Computed values

Q: What does r2SCAN+rVV10 with HSE06 band edges give for O_Sb in chalcopyrite Ga2SbAs (remark: further charges may be stable)?
A: The trap level Et − Ev (−/0) is 0.07 eV and the trap depth Ec − Et (−/0) is 1.00 eV.

Q: What does r2SCAN+rVV10 give for LiPb2Br6 [Pnnm]?
A: The cell volume per atom is 32 A^3/atom.

Task: estimate the PET-OMAD-S (machine-learned potential) result for Al8GaSi [P1] (remark: doubtful).
Answer: incompressibility 77 GPa

Task: estimate the PBEsol result for HfNb2Zr3GeSi2 [Amm2].
Answer: cell volume per atom 18 A^3/atom

Task: estimate the r2SCAN result for Cs2NaNbF6 [Fm-3m].
Answer: principal EFG component Vzz at the F site 6.14 ×10²¹ V/m² and EFG asymmetry (F) 0.00

Q: What does r2SCAN give for Mg17CuZn11 [Cm]?
A: The free-carrier plasma frequency is 4.40 eV, the r.m.s. Fermi speed is 6.50 ×10⁵ m/s, the ρ0 × λ is 17.7 ×10⁻¹⁶ Ω m², the minimum plasma frequency is 4.37 eV, the ωp,max is 4.46 eV and the ρ0λ along the best axis is 17.4 ×10⁻¹⁶ Ω m².

Q: What does PBEsol give for CrGaBr2F [P4/mmm] (AFM, alternating (001) planes)?
A: The unit-cell parameter a is 5.247 angstrom, the c-axis length is 3.877 angstrom, the theoretical density is 4.675 g/cm^3 and the mean NN distance is 2.477 angstrom.

Q: What does TM give for TiAlNb2O8 [C222]?
A: The DOS within ~0.4 eV of EF is 0.522 states/eV per atom.

Task: estimate the r2SCAN result for neutral v_O in PbCdTeO6 [C2] (oxygen chemical potential at its upper limit).
Answer: ΔEf 1.0 eV

Q: What does r2SCAN give for Bi2FeScO6 [P2_1]?
A: The shear modulus is 50 GPa and the E-modulus is 125 GPa.

Task: estimate the r2SCAN+rVV10 result for C13H12F3N5 [P-1].
Answer: formation energy -0.2 eV/atom

Q: What does r2SCAN give for Ba2PdIn2 [C2/m]?
A: The σ_abs/V for a small spherical nanoparticle in water at λ = 400–700 nm is 27 μm²/μm³ and the σ_abs/V for a small spherical nanoparticle in water at λ = 700–1350 nm is 7.2 μm²/μm³.

Task: estimate the r2SCAN result for BeB2O4 [I-4].
Answer: formation energy -2.6 eV/atom

Q: What does r2SCAN+rVV10 with HSE06 band edges give for Si_Ga in HgGa4As4Se [R3m] (3a site at (0, 0, 0.4))?
A: The trap level Et − Ev (0/+) is 0.98 eV and the trap depth Ec − Et (0/+) is 0.00 eV.

Q: What does r2SCAN give for NaCaSiO3(OH) [P2_1]?
A: The calculated band gap of the nonpolar reference structure is 5.32 eV.

Q: What does r2SCAN give for SrB2S4 [P21/c] (at 300 K)?
A: The a-axis κph within one 100 nm crystallite is 1.3 W/m-K, the phonon thermal conductivity in the b direction inside one 100 nm grain is 1.8 W/m-K and the intragrain lattice thermal conductivity along c for a grain size of 100 nm is 2.2 W/m-K.

Q: What does r2SCAN give for LaAuInGa [F-43m]?
A: The real part of the dielectric function at 633 nm is -14 and the imaginary part of the dielectric constant at a wavelength of 633 nm is 16.

Task: estimate the r2SCAN result for BiHP4O12 [P-1].
Answer: Froehlich coupling parameter of the electron polaron 5.40, electron-polaron binding energy Eb 342 meV, Fröhlich α (holes) 14.5 and average longitudinal optical (LO) phonon energy 58 meV

Task: estimate the HSE06 with spin–orbit coupling result for free carriers (electrons) in YAg(CO3)2 [C2/c].
Answer: maximum S²σ/τ at room temperature 3.8 ×10¹⁰ W/(m K² s), maximum S²σ/τ at 600 K 10 ×10¹⁰ W/(m K² s) and maximum S²σ/τ at 900 K 18 ×10¹⁰ W/(m K² s)

Q: What does r2SCAN and r2SCAN+rVV10 give for YAuSe2 [Pmn2_1] (remark: signs depend on the cell's orientation)?
A: The electro-optic coefficient r23 is -2.81 pm/V, the electro-optic coefficient r42 is -2.03 pm/V, the electro-optic coefficient r13 is -1.61 pm/V, the electro-optic coefficient r33 is -1.40 pm/V and the electro-optic coefficient r51 is -1.13 pm/V.

Task: estimate the r2SCAN result for Nb3PtN [Cmcm].
Answer: ħω_p (intraband, unscreened) 3.21 eV, smallest eigenvalue of the unscreened plasma frequency tensor 2.77 eV, energy of the lowest-lying plasmon 15.42 eV, percentage of solar radiation absorbed by an opaque slab 38 %, daylight transmission at 10 nm thickness 16 % and hyperbolic spectral bandwidth Δ(ħω) 0.00 eV

Task: estimate the HSE06 with spin–orbit coupling result for hole transport in Al2SiTe [I-42d].
Answer: peak thermoelectric power factor per relaxation time at room temperature for a thermopower magnitude of 100 μV/K or more 9.5 ×10¹⁰ W/(m K² s) and peak thermoelectric power factor per relaxation time at 600 K for a thermopower magnitude of 100 μV/K or more 36 ×10¹⁰ W/(m K² s)

Q: What does r2SCAN give for NbGa [Cmcm]?
A: The average QTAIM charge of Nb is 0.83 e and the average QTAIM charge of Ga is -0.83 e.

Task: estimate the r2SCAN result for Sc2Ni3RhSi4 [P-4m2].
Answer: principal EFG component Vzz at the Sc site 1.59 ×10²¹ V/m², EFG asymmetry (Sc) 0.08, Sc quadrupolar coupling constant CQ (absolute value) 8.44 MHz, Sc NQR frequency ν_NQR (highest line) 1.81 MHz, principal EFG component Vzz at the Rh site -1.83 ×10²¹ V/m² and EFG asymmetry (Rh) 0.00

Q: What does r2SCAN give for barium monosilicide (BaSi) [Pnma]?
A: The CIELAB lightness L* is 68, the a* is 0.00, the CIELAB b* is -7 and the metric chroma C*ab is 7.

Task: estimate the r2SCAN result for HfFeB3 [Cmcm].
Answer: 5d-projected local density of states at the Fermi level per eV per hafnium atom 0.17, 3d-projected local density of states at the Fermi level per eV per iron atom 0.71 and 2p-projected local density of states at the Fermi level per eV per boron atom 0.040

Task: estimate the r2SCAN+rVV10 result for HgCdS2 [I-42d].
Answer: principal EFG component Vzz at the Cd site -0.31 ×10²¹ V/m², EFG asymmetry (Cd) 0.00, principal EFG component Vzz at the S site -2.54 ×10²¹ V/m², EFG asymmetry (S) 0.97, S quadrupolar coupling constant CQ (absolute value) 4.27 MHz and S NQR frequency ν_NQR (highest line) 2.45 MHz

Q: What does r2SCAN give for Ta6NbMo [Cmmm]?
A: The D(EF) with spin-orbit interaction is 1.20 per eV per atom.

Task: estimate the r2SCAN result for LaTiOSe2 [C2/m].
Answer: stiffness matrix element C44 58.5 GPa, stiffness matrix element C55 39.3 GPa, stiffness matrix element C66 57.4 GPa, stiffness matrix element C15 2.2 GPa, stiffness matrix element C25 -1.4 GPa and stiffness matrix element C35 10.4 GPa

Q: What does evGW0@r2SCAN give for MgZn4Se4Te [Imm2]?
A: The calculated direct band gap is 2.564 eV.

Q: What does r2SCAN+rVV10 give for Hf4Te5S [C2/m]?
A: The N(EF) is 0.28 per eV per atom.

Task: estimate the revM11 result for SnSi5 [P2/m] (using the GeSi5 cell parameters).
Answer: calculated E_gap 4.1 eV